Computed values

Crystal	Symmetry	Theory	Result
MnPdP	#129	r2SCAN	volume of the unit cell 79.92 Å³; number of atoms in the cell 6; volume per atom 13.32 Å³
rock-salt europium(II) telluride	-	LAK	cell volume 297.3 Å³; number of formula units Z 4; volume per atom 37.16 Å³
LaScPt2Zn	I-4m2	PET-OMAD-S (machine-learned potential)	unit-cell volume (Z = 2) 203.8 Å³
HoRu2Sn2	#139	PET-OMat-S (machine-learned potential)	cell volume (Z = 2) 215.9 Å³; volume per atom 21.59 Å³
Mg2SiGeO6	C2/m	rigid-ion Morse (force field)	volume of the conventional unit cell 181.0 Å³; number of formula units Z 2
Ni2AgCu5	#25	PET-OMat-S (machine-learned potential)	unit cell volume (Z = 1) 97.94 Å³
MgZn4Se5	I-4	HSE06	unit cell volume 476.0 Å³; number of formula units Z 2; volume per atom 23.80 Å³
CaNbO2F	#57	r2SCAN	unit-cell volume (40 atoms) 508.0 Å³
Dy6Co2Sn	#71	PBE	unit cell volume 901.8 Å³; number of formula units Z 4; volume per atom 25.05 Å³
GeSi4	#166	PET-OMAD-S (machine-learned potential)	cell volume (hexagonal axes) 614.6 Å³; number of formula units Z 6
Cd5S3Se2	#166	PET-MAD-S 1.6 (machine-learned potential)	unit cell volume (hexagonal axes) 637.3 Å³; number of formula units Z 3
TiV2Al2	P4/mbm	r2SCAN	volume of the conventional unit cell (10 atoms) 154.0 Å³
Ga4SiO8	C2/m	PBEsol	unit cell volume 273.7 Å³; number of atoms in the cell 26
Fe2Ir2Al	I4/mmm	PBE	conventional cell volume 133.7 Å³; number of atoms in the cell 10
InCrCN	#123	PBE	volume of the conventional unit cell (4 atoms) 46.56 Å³; volume per atom 11.64 Å³
PbThOSe2	P4/nmm	r2SCAN+rVV10	cell volume V 225.9 Å³; number of formula units Z 2
strontium hydroxide	#62	r2SCAN+D3	cell volume V 228.4 Å³; number of atoms in the cell 20
Ti3Si3N8	#6	PBE	cell volume V 172.6 Å³; number of formula units Z 1; volume per atom 12.33 Å³
bismuth telluride iodide	#156	PBE	cell volume (3 atoms) 128.6 Å³
ZnO	F-43m	PBE+D3	unit-cell volume 97.18 Å³; number of formula units Z 4
BiIn3S6	#11	PBEsol	volume of the unit cell (Z = 2) 459.6 Å³
YSc2N3	#71	LDA	volume of the conventional unit cell (Z = 2) 143.2 Å³
TaNbZnNi	#99	r2SCAN	unit cell volume (4 atoms) 59.95 Å³; volume per atom 14.99 Å³
C11H20Cl2GeN2	Cc	r2SCAN+rVV10	volume of the unit cell 1394 Å³; number of formula units Z 4